In$_{3}$O$_{2}$F$_{5}$ (Pnma), temperature: 300 K; DFT-r2SCAN; lattice thermal conductivity: 3.0 W/(m K); isotopically pure κ$_{ph}$: 3.1 W/(m K); lattice thermal conductivity including grain-boundary scattering (100 nm grains): 2.6 W/(m K); thermal diffusivity due to phonons: 1.0 mm²/s; heat capacity at constant volume (C$_{v}$): 2.95 MJ/(m³ K); heat-capacity-weighted anharmonic phonon linewidth as a percentage of frequency: 3.4
RuAsP (Pmn21), 99Ru Mössbauer spectrum; DFT-r2SCAN; Ru isomer shift δ (vs. Ru metal): -0.32 mm/s; signed quadrupole coupling constant (QCC) of Ru: 1.21 mm/s; zz component of the Ru electric-field-gradient tensor in its principal axis system: 15.7 ×10²¹ V/m²; η of the EFG at Ru: 0.87
IrKCl$_{6}$ (C2/c); r2SCAN+rVV10; antiferromagnetic ordering temperature: 79 K; magnetic transition temperature (MFA): 118 K; θ$_{CW}$: -102 K; magnon bandwidth W: 33 meV; maximum magnon velocity: 20 km/s; lowest spin-wave speed c$_{min}$: 9.8 km/s
C$_{6}$H$_{5}$Ag$_{2}$BrO$_{5}$S (P2$_{1}$/c); r2SCAN+rVV10; hull distance: 287 meV atom⁻¹; cohesive energy E$_{c}$: 4.58 eV per atom; crystal density: 3.40 g cm⁻³
Be2SSe (I-42d); DFT-PBEsol; formation energy per atom: -0.95 eV per atom
K$_{2}$ZrB$_{2}$O$_{6}$ (R$\bar{3}$m), point defect K$_\text{Zr}$; r2SCAN with HSE06 band edges (remark: further charges may be stable); FWHM at room temperature of the luminescence from electron capture by a centre of charge -2: 0.80 eV
HgPb$_{3}$STe$_{3}$ (R3m); DFT-r2SCAN; formation energy per atom: -0.40 eV per atom
AuYSb (P6$_{3}$/mmc); DFT-r2SCAN; nearest-neighbour Au–Sb distance: 2.78 Å; nearest-neighbour Y–Au distance: 2.98 Å; nearest-neighbour Y–Sb distance: 3.16 Å
CdZn4Se5 (R3m); DFT-r2SCAN; shear modulus: 25.5 GPa; modulus of elasticity in tension: 67.3 GPa; Poisson's ratio ν: 0.32; crystal density: 5.35 g cm⁻³; bulk modulus: 61.3 GPa; universal anisotropy index (5G_V/G$_{R}$ + K$_{V}$/K$_{R}$ − 6): 0.87
CuZr$_{4}$P (P4/mcc); DFT-r2SCAN; temperature coefficient of resistivity at room temperature: 0.36 % per K; volume resistivity at 77 K: 10 uOhm cm; 8 nm wire resistivity at room temperature along the best of three axes: 52 uOhm cm; electronic mean free path λ at room temperature weighted by contribution to the current: 3.0 nm; τ$_{Drude}$ (300 K): 8.1 fs; electronic contribution to the thermal conductivity at room temperature (Wiedemann–Franz law): 11 W/(m K)
SnC$_{2}$O$_{4}$ (stannous oxalate) (C2/c), hole carriers; HSE06 + spin-orbit coupling; Seebeck coefficient S at room temperature and doping concentration 1e+18 cm⁻³: 756 uV/K; Seebeck coefficient S at room temperature and doping concentration 1e+19 cm⁻³: 557 uV/K; Seebeck coefficient S at room temperature and doping concentration 1e+20 cm⁻³: 359 uV/K; Seebeck coefficient S at room temperature and doping concentration 1e+21 cm⁻³: 162 uV/K
C49 ZrSi$_{2}$(010) on a cubic CdTe(110) substrate; r2SCAN+rVV10 (remark: this method failed a lab check: work of separation); work of separation: 1.40 J m⁻²